In₂Te₂S (space group Imm2), T/K = 300 by r2SCAN+rVV10 → lattice thermal conductivity (a) 4.5 W/(m K), lattice thermal conductivity (b) 2.6 W/(m K), lattice thermal conductivity (c) 1.7 W/(m K)
samarium oxysulfide (space group P-3m1), T/K = 600 by r²SCAN → lattice thermal conductivity 6.8 W/(m K), isotopically pure lattice thermal conductivity 6.9 W/(m K), lattice thermal conductivity in 100 nm grains 4.6 W/(m K), lattice thermal diffusivity 3.0 mm²/s, isochoric heat capacity 2.24 MJ/(m³ K), heat capacity weighted anharmonic linewidth percent of frequency 2.6
AgAlGeS₄ (space group I-4), T/K = 600 by r²SCAN → lattice thermal conductivity 1.1 W/(m K), isotopically pure lattice thermal conductivity 1.1 W/(m K), lattice thermal conductivity in 100 nm grains 0.84 W/(m K), lattice thermal diffusivity 0.64 mm²/s, isochoric heat capacity 1.76 MJ/(m³ K), heat capacity weighted anharmonic linewidth percent of frequency 6.9
ytterbium thioaluminate (space group Cccm), T/K = 600 by r²SCAN → lattice thermal conductivity 1.5 W/(m K), isotopically pure lattice thermal conductivity 1.5 W/(m K), lattice thermal conductivity in 100 nm grains 1.3 W/(m K), lattice thermal diffusivity 0.83 mm²/s, isochoric heat capacity 1.84 MJ/(m³ K), heat capacity weighted anharmonic linewidth percent of frequency 5.0
Sr₅Al₂As₆ (space group Pbam), T/K = 600 by r2SCAN+rVV10 → lattice thermal conductivity (a) 1.3 W/(m K), lattice thermal conductivity (b) 1.1 W/(m K), lattice thermal conductivity (c) 1.8 W/(m K)
Ca₂YbRuO₆ (space group P2₁/c), T/K = 300 by r²SCAN → lattice thermal conductivity 3.9 W/(m K), isotopically pure lattice thermal conductivity 3.9 W/(m K), lattice thermal conductivity in 100 nm grains 2.8 W/(m K), lattice thermal diffusivity 1.5 mm²/s, isochoric heat capacity 2.66 MJ/(m³ K), heat capacity weighted anharmonic linewidth percent of frequency 2.3
ZnIr₂S₄ (space group Fd-3m), T/K = 600 by r²SCAN → lattice thermal conductivity 13 W/(m K), isotopically pure lattice thermal conductivity 13 W/(m K), lattice thermal conductivity in 100 nm grains 6.4 W/(m K), lattice thermal diffusivity 5.9 mm²/s, isochoric heat capacity 2.24 MJ/(m³ K), heat capacity weighted anharmonic linewidth percent of frequency 0.91
BiAu₃O₆ (space group C2/m), T/K = 600 by r²SCAN → lattice thermal conductivity 1.9 W/(m K), isotopically pure lattice thermal conductivity 1.9 W/(m K), lattice thermal conductivity in 100 nm grains 1.7 W/(m K), lattice thermal diffusivity 0.72 mm²/s, isochoric heat capacity 2.66 MJ/(m³ K), heat capacity weighted anharmonic linewidth percent of frequency 7.7